Computed values

Formula  Symmetry  Theory  Result
Sr2La2MgRu3O12  P21/c  r2SCAN  unsigned quadrupole coupling constant (QCC) of La 59.4 MHz; highest pure quadrupole resonance frequency of lanthanum 11.9 MHz; magnesium electric field gradient (V_zz) 2.13 ×10²¹ V/m²; quadrupole asymmetry parameter for magnesium 0.10; unsigned quadrupole coupling constant (QCC) of Mg 10.3 MHz; highest pure quadrupole resonance frequency of magnesium 3.07 MHz
MgCa2F6  P4_2/mnm, tetragonal  r2SCAN  unsigned quadrupole coupling constant (QCC) of Mg 3.03 MHz; highest pure quadrupole resonance frequency of magnesium 0.855 MHz
AlBe3Ta2  P6_3/mmc, hexagonal  r2SCAN  unsigned quadrupole coupling constant (QCC) of Be 0.336 MHz; highest pure quadrupole resonance frequency of beryllium 0.170 MHz; aluminum electric field gradient (V_zz) 2.48 ×10²¹ V/m²; quadrupole asymmetry parameter for aluminum 0.00; unsigned quadrupole coupling constant (QCC) of Al 8.79 MHz; highest pure quadrupole resonance frequency of aluminum 2.64 MHz
ZrTa2Nb  P4/mmm  r2SCAN  unsigned quadrupole coupling constant (QCC) of Ta 283 MHz; highest pure quadrupole resonance frequency of tantalum 60.7 MHz; niobium electric field gradient (V_zz) 5.55 ×10²¹ V/m²; quadrupole asymmetry parameter for niobium 0.00; unsigned quadrupole coupling constant (QCC) of Nb 43.0 MHz; highest pure quadrupole resonance frequency of niobium 7.16 MHz
InPdBa  Pbcm, orthorhombic  r2SCAN  unsigned quadrupole coupling constant (QCC) of Pd 159 MHz; highest pure quadrupole resonance frequency of palladium 47.7 MHz; indium electric field gradient (V_zz) -6.75 ×10²¹ V/m²; quadrupole asymmetry parameter for indium 0.78; unsigned quadrupole coupling constant (QCC) of In 126 MHz; highest pure quadrupole resonance frequency of indium 20.0 MHz
copper germanate  C2/m, monoclinic  r2SCAN+U+rVV10  unsigned quadrupole coupling constant (QCC) of Ge 15.6 MHz; highest pure quadrupole resonance frequency of germanium 2.54 MHz
InAc2NaTe4  P2/m, monoclinic  r2SCAN+rVV10  unsigned quadrupole coupling constant (QCC) of In 1.85 MHz; highest pure quadrupole resonance frequency of indium 0.306 MHz
SrCa2N  R-3m  r2SCAN+rVV10  unsigned quadrupole coupling constant (QCC) of Ca 1.09 MHz; highest pure quadrupole resonance frequency of calcium 0.234 MHz; nitrogen electric field gradient (V_zz) 1.32 ×10²¹ V/m²; quadrupole asymmetry parameter for nitrogen 0.00; unsigned quadrupole coupling constant (QCC) of N 0.652 MHz; highest pure quadrupole resonance frequency of nitrogen 0.489 MHz
RhNiZnO4  Imma, orthorhombic  r2SCAN+U  unsigned quadrupole coupling constant (QCC) of Ni 5.85 MHz; highest pure quadrupole resonance frequency of nickel 3.03 MHz; rhodium electric field gradient (V_zz) -6.61 ×10²¹ V/m²; quadrupole asymmetry parameter for rhodium 0.26
CaRb3Cs3Cl8  R-3m, rhombohedral  r2SCAN+rVV10  unsigned quadrupole coupling constant (QCC) of Rb 10.7 MHz; highest pure quadrupole resonance frequency of rubidium 5.60 MHz; calcium electric field gradient (V_zz) 0.192 ×10²¹ V/m²; quadrupole asymmetry parameter for calcium 0.00; unsigned quadrupole coupling constant (QCC) of Ca 0.190 MHz; highest pure quadrupole resonance frequency of calcium 0.041 MHz
CuTiP2O8  P2_1/m, monoclinic  r2SCAN+U  unsigned quadrupole coupling constant (QCC) of Ti 37.7 MHz; highest pure quadrupole resonance frequency of titanium 7.93 MHz
InCu6Ge  Pmm2, orthorhombic  r2SCAN  unsigned quadrupole coupling constant (QCC) of Ge 13.5 MHz; highest pure quadrupole resonance frequency of germanium 2.13 MHz
AlNi4Nb  C2/m, monoclinic  r2SCAN  unsigned quadrupole coupling constant (QCC) of Al 1.84 MHz; highest pure quadrupole resonance frequency of aluminum 0.521 MHz
CuNi2La  R-3m, rhombohedral  r2SCAN  unsigned quadrupole coupling constant (QCC) of Ni 27.1 MHz; highest pure quadrupole resonance frequency of nickel 13.6 MHz; copper electric field gradient (V_zz) 6.23 ×10²¹ V/m²; quadrupole asymmetry parameter for copper 0.00; unsigned quadrupole coupling constant (QCC) of Cu 33.1 MHz; highest pure quadrupole resonance frequency of copper 16.6 MHz
Ca3Sc2Si3O12  Ia-3d  r2SCAN  unsigned quadrupole coupling constant (QCC) of Sc 11.0 MHz; highest pure quadrupole resonance frequency of scandium 2.36 MHz; silicon electric field gradient (V_zz) -1.77 ×10²¹ V/m²; quadrupole asymmetry parameter for silicon 0.00; oxygen electric field gradient (V_zz) 5.79 ×10²¹ V/m²; quadrupole asymmetry parameter for oxygen 0.25
Bi2CaSe4  Cmcm, orthorhombic  r2SCAN+rVV10  unsigned quadrupole coupling constant (QCC) of Bi 105 MHz; highest pure quadrupole resonance frequency of bismuth 17.5 MHz
NdNaO2  I4_1/amd, tetragonal  r2SCAN  unsigned quadrupole coupling constant (QCC) of O 1.01 MHz; highest pure quadrupole resonance frequency of oxygen 0.277 MHz
Nb2ScB4  Immm, orthorhombic  r2SCAN  unsigned quadrupole coupling constant (QCC) of Nb 41.4 MHz; highest pure quadrupole resonance frequency of niobium 6.77 MHz
V2Rb3Cl2F5  I4/mmm, tetragonal  r2SCAN+U  unsigned quadrupole coupling constant (QCC) of Cl 12.7 MHz; highest pure quadrupole resonance frequency of chlorine 6.37 MHz
Ti2OsPtSb2  I-42d  r2SCAN  unsigned quadrupole coupling constant (QCC) of Sb 101 MHz; highest pure quadrupole resonance frequency of antimony 27.4 MHz
Zn2Ti3Hf  P4/mmm, tetragonal  r2SCAN  unsigned quadrupole coupling constant (QCC) of Zn 6.73 MHz; highest pure quadrupole resonance frequency of zinc 2.02 MHz
wurtz-kesterite ZnLi2GeSe4  -  r2SCAN  unsigned quadrupole coupling constant (QCC) of Ge 2.88 MHz; highest pure quadrupole resonance frequency of germanium 0.464 MHz
CrTa2Si6  C222, orthorhombic  r2SCAN  unsigned quadrupole coupling constant (QCC) of Cr 5.83 MHz; highest pure quadrupole resonance frequency of chromium 2.92 MHz
GaZn2PdCa  Imm2, orthorhombic  r2SCAN  unsigned quadrupole coupling constant (QCC) of Pd 56.5 MHz; highest pure quadrupole resonance frequency of palladium 16.8 MHz; gallium electric field gradient (V_zz) -1.55 ×10²¹ V/m²; quadrupole asymmetry parameter for gallium 0.87; unsigned quadrupole coupling constant (QCC) of Ga 6.41 MHz; highest pure quadrupole resonance frequency of gallium 3.58 MHz